Within DFT (r2SCAN), copper mercury gallium sulfide (CuHg2GaS4) in I-4, No. 82 is found to have an energy separation to the next conduction band at the CBM of 2.18 eV, a closest approach in energy of the top valence band to the next lower band around the VBM of 0.00 eV, a hole effective mass in the lightest direction of 0.90 m0, a m_h* along the heaviest direction of 0.97 m0, a magnitude of the exchange splitting of the valence band edge of 0.00 eV and an energy separation to the next band at the valence band maximum of 0.00 eV.